When Ga5N2PAs2 (R3m, rhombohedral) is calculated with PET-OMat-S (machine-learned potential), the volume of the unit cell (hexagonal axes) is 542.7 Å³ and the number of formula units Z is 3.